Calculated properties

## SnCaCu2SSe3 in Cm
PBEsol results
cell volume: 387.3 Å³
number of formula units Z: 2

## zinc(II) oxide (ZnO)
LDA results
cell volume: 46.07 Å³
number of atoms in the cell: 4

## Mg4AuTl in I422
HSE06 results
cell volume (Z = 2): 270.0 Å³

## cesium sodium tantalum phosphide CsNa2TaP8 in P4/nnc
r²SCAN+rVV10 results
cell volume (Z = 2): 639.1 Å³

## orthorhombic indium orthovanadate
PET-OMat-S (machine-learned potential) results
cell volume: 344.7 Å³
number of formula units Z: 4

## Ni6AuAg3In2 in P3m1
r2SCAN results
cell volume (Z = 1): 189.0 Å³
volume per atom: 15.75 Å³

## CaMn2Bi2 intermetallic in P-3m1
PET-OMat-S (machine-learned potential) results
remark: not the ground state
cell volume (5 atoms): 140.3 Å³
volume per atom: 28.06 Å³

## Ta2FeSrBa4O12 in C2/m
r²SCAN+U results
cell volume: 593.2 Å³
number of atoms in the cell: 40

## 2H-gallium(III) phosphide
PET-MAD-S 1.6+D3(BJ) (machine-learned potential) results
cell volume: 79.76 Å³
number of formula units Z: 2

## V2O5 in Pnma
r²SCAN+rVV10 results
cell volume: 284.5 Å³
number of formula units Z: 4

## cubic germanium monotelluride
rSCAN results
cell volume (8 atoms): 212.8 Å³
volume per atom: 26.60 Å³

## LiCu in R-3m
PBEsol results
cell volume (hexagonal axes): 73.56 Å³
number of atoms in the cell: 6

## PbGeSTe in Cm
SevenNet-0 (machine-learned potential) results
remark: doubtful: it relaxed to a cell whose proportions differ from the given one's by over 8%
cell volume (Z = 4): 478.0 Å³

## Mg2AsN3 in Cmc21
r2SCAN results
cell volume: 287.3 Å³
number of atoms in the cell: 24

## HgLi2HF6 in C2/m
PBEsol results
cell volume (20 atoms): 217.0 Å³

## lithium tungsten nitride LiWN2 in P6_3/mmc
rev-vdW-DF2 results
cell volume: 76.88 Å³
number of formula units Z: 2
volume per atom: 9.610 Å³